Computed values

Formula  Symmetry  Method  Remark  Result
SnCs2H4F10  P21/c  r²SCAN  -  unit cell volume (Z = 2) 520.2 Å³; volume per atom 15.30 Å³
TbPr3O6  R-3  r²SCAN  -  unit cell volume (hexagonal axes) 1030 Å³; number of formula units Z 6
Al4Ru5ReTi2  P-3m1  r²SCAN  -  conventional cell volume (12 atoms) 165.4 Å³
W2Mn3Au  P63/mmc  HSE  doubtful  cell volume 185.5 Å³; number of atoms in the cell 12
Ba13Sn5Te12  P-3m1  GGA-PBEsol  -  unit-cell volume (Z = 1) 1190 Å³
Cu3Ge  I4/mmm  vdW-DF-cx  -  unit cell volume 99.09 Å³; number of atoms in the cell 8; volume per atom 12.39 Å³
Cs2Cd3SnAs4  Ibam  r²SCAN+rVV10  -  unit cell volume (Z = 4) 1187 Å³; volume per atom 29.68 Å³
GaZnLi2  R-3m  r²SCAN+rVV10  -  volume of the conventional unit cell (hexagonal axes) 338.4 Å³; number of atoms in the cell 24; volume per atom 14.10 Å³
AlZr3C2 MAX phase  P63/mmc  r²SCAN  -  cell volume V (Z = 2) 192.0 Å³; volume per atom 16.00 Å³
K2Be2Si3O9  P21/c  r²SCAN  -  volume of the unit cell 818.6 Å³; number of atoms in the cell 64
Zn3Cd2MgS6  P3m1  PBEsol+D3(BJ)  -  unit cell volume (12 atoms) 256.4 Å³; volume per atom 21.36 Å³
CuCsO  Cmcm  r²SCAN+rVV10  -  unit-cell volume (12 atoms) 302.2 Å³